Computed values

With HSE06, we obtain for monoclinic H4 O5 Te1 (C2/c) a net moment of 0.00 μB/formula unit. Calculations on LiZrSb (P4/nmm) with r2SCAN+rVV10 yield a net moment of 0.00 μB/formula unit. With HSEsol, we obtain for tetragonal Cu1 Ga2 Na1 Te4 (I-4) a net moment of 0.00 μB/formula unit. With GAM, we obtain for trigonal F6 Ni1 Rh1 (P-31c) (remark: another spin order may be lower) a net moment of 3.00 μB/formula unit.